Calculated properties

| formula | symmetry | case | theory | remark | result |
|---|---|---|---|---|---|
| o-HfO₂ | #29 | Cᵢ, in the growth regime where the defect forms most readily | r2SCAN with HSE06 band edges | - | formation energy E_f of the defect with charge +4 for a Fermi level at the top of the valence band -4.95 eV; formation energy E_f of the defect with charge +3 for a Fermi level at the top of the valence band -2.29 eV; formation energy E_f of the defect with charge +2 for a Fermi level at the top of the valence band -0.08 eV; formation energy E_f of the defect with charge +1 for a Fermi level at the top of the valence band 2.98 eV; formation energy E_f of the defect with charge 0 for a Fermi level at the top of the valence band 6.20 eV; formation energy E_f of the defect with charge -1 for a Fermi level at the top of the valence band 9.82 eV |
| Ag₅KS₃ | #190 | F_S, Wyckoff site 6h, x = 0.09, y = 0.87, z = 0.25, growth conditions giving the lowest defect formation energy | r2SCAN with HSE06 band edges | - | formation energy E_f of the defect with charge +1 for a Fermi level at the top of the valence band 0.76 eV; formation energy E_f of the defect with charge 0 for a Fermi level at the top of the valence band 1.94 eV; formation energy E_f of the defect with charge -1 for a Fermi level at the top of the valence band 3.36 eV |
| LaLuO3 | Pnma | F on O's site, site 4c at 0.45 0.25 0.62, in the growth that favours it most | r2SCAN with HSE06 band edges | further charges may be stable | formation energy E_f of the defect with charge +1 for a Fermi level at the top of the valence band -3.75 eV; formation energy E_f of the defect with charge 0 for a Fermi level at the top of the valence band 1.84 eV; formation energy E_f of the defect with charge -1 for a Fermi level at the top of the valence band 6.86 eV |
| Ba3In2P4 | C2/c | erbium replacing indium, defect formation energy minimized over growth conditions | r2SCAN+rVV10 with HSE06 band edges | - | formation energy E_f of the defect with charge +2 for a Fermi level at the top of the valence band 1.25 eV; formation energy E_f of the defect with charge 0 for a Fermi level at the top of the valence band 0.77 eV; formation energy E_f of the defect with charge -1 for a Fermi level at the top of the valence band 2.73 eV; formation energy E_f of the defect with charge -2 for a Fermi level at the top of the valence band 4.85 eV |
| Cu₂BiLaO₂S₂ | #99 | Hᵢ, in the growth regime where the defect forms most readily | r2SCAN with HSE06 band edges | - | formation energy E_f of the defect with charge +1 for a Fermi level at the top of the valence band 0.47 eV; formation energy E_f of the defect with charge 0 for a Fermi level at the top of the valence band 1.88 eV; formation energy E_f of the defect with charge -1 for a Fermi level at the top of the valence band 3.44 eV |
| Ag₂ErTbSe₄ | #35 | Zr_Er, in the growth regime where the defect forms most readily | r2SCAN with HSE06 band edges | further charges may be stable | formation energy E_f of the defect with charge +1 for a Fermi level at the top of the valence band 0.01 eV; formation energy E_f of the defect with charge 0 for a Fermi level at the top of the valence band 1.22 eV; formation energy E_f of the defect with charge -1 for a Fermi level at the top of the valence band 3.11 eV |
| MoO3 | Pna21 | interstitial Mo, in the growth that favours it most | r2SCAN with HSE06 band edges | further charges may be stable | formation energy E_f of the defect with charge +6 for a Fermi level at the top of the valence band -12.04 eV |
| ordered Mg₀.₅Cd₀.₅Te | #26 | F_Te, Wyckoff position 2a at (0, 0.16, 0.63), chemical potentials most favourable to the defect | r2SCAN+rVV10 with HSE06 band edges | - | formation energy E_f of the defect with charge +1 for a Fermi level at the top of the valence band 0.44 eV; formation energy E_f of the defect with charge 0 for a Fermi level at the top of the valence band 2.40 eV; formation energy E_f of the defect with charge -1 for a Fermi level at the top of the valence band 3.53 eV; formation energy E_f of the defect with charge -2 for a Fermi level at the top of the valence band 6.53 eV |
| Ba₃Si₂B₆O₁₆ | #2 | Tm_Ba, Wyckoff position 1a at (0, 0, 0), chemical potentials most favourable to the defect | r2SCAN with HSE06 band edges | further charges may be stable | formation energy E_f of the defect with charge +1 for a Fermi level at the top of the valence band -3.18 eV |
| Ti₃ZrPb₄O₁₂ | #107 | Al_Ti, 4b position, fractional coordinates 0, 0.5, 0.27, optimal growth conditions for forming the defect | r2SCAN with HSE06 band edges | further charges may be stable | formation energy E_f of the defect with charge +1 for a Fermi level at the top of the valence band 1.57 eV; formation energy E_f of the defect with charge -1 for a Fermi level at the top of the valence band 1.70 eV |
| Cd₂HgSeS₂ | #36 | v_S, in the growth regime where the defect forms most readily | r2SCAN+rVV10 with HSE06 band edges | further charges may be stable | formation energy E_f of the defect with charge +2 for a Fermi level at the top of the valence band 0.18 eV; formation energy E_f of the defect with charge 0 for a Fermi level at the top of the valence band 1.45 eV |
| double perovskite TaScBa₂O₆ | #225 | v_Sc, in the growth regime where the defect forms most readily | r2SCAN with HSE06 band edges | - | formation energy E_f of the defect with charge 0 for a Fermi level at the top of the valence band 4.81 eV; formation energy E_f of the defect with charge -3 for a Fermi level at the top of the valence band 7.66 eV |